DFT results

HoCd3 (Cmcm, orthorhombic) / r2SCAN / dNN(Cd–Cd): 2.98 Å / nearest-neighbour Ho–Cd distance: 3.16 Å
CoNi2Ir (Pmm2, orthorhombic) / r2SCAN / magnetic moment per atom: 1.08 Bohr magnetons per atom
CaPu2Br6 (C2/m, monoclinic) / r2SCAN+rVV10 / electron effective mass at 6° from the c axis: 0.41 m₀ / effective electron mass in the b direction: 0.56 m₀ / effective mass of electrons at an angle of 6° to the normal of the (100) plane: 2.5 m₀
ThTc2Si2 (I4/mmm, tetragonal) / r2SCAN / heat of formation: -0.69 eV atom⁻¹
Si5Ge4Sn (Imm2, orthorhombic), +2.4% uniaxial strain parallel to [001] / GFN1-xTB (tight binding) / atomic volume: 23.9 Å³ per atom
BaSrCdMoO6 (F-43m, cubic) / vdW-DF-C09 / lowest Γ-point phonon frequency excluding acoustic modes (imaginary reported as negative): -162.9 cm⁻¹
La8Sb4AsTe3 (R-3m, rhombohedral) / r2SCAN+rVV10 / R at λ = 450 nm: 33 % / R at λ = 550 nm: 34 % / R at λ = 633 nm: 31 % / R at λ = 650 nm: 30 %
TiCuB (Cmcm) / r2SCAN / elastic stiffness C44: 116 GPa / elastic stiffness C55: 213 GPa / elastic stiffness C66: 145 GPa
La3Mo4O16F (P-1), O on F's site / r2SCAN with HSE06 band edges / emission linewidth at room temperature for electron capture by the 0 charge state: 0.79 eV
Nd4Si2O7Se3 (I41/amd), at 300 K / r2SCAN / ω at 50% κph accumulation: 47 cm⁻¹ / ω at 90% κph accumulation: 151 cm⁻¹
Mg5AgGa4 (P4/mmm, tetragonal) / r2SCAN / heat of formation: -0.13 eV atom⁻¹
NiIr3Ge4 (Pm, monoclinic) / r2SCAN / magnetic moment per atom: 0.00 Bohr magnetons per atom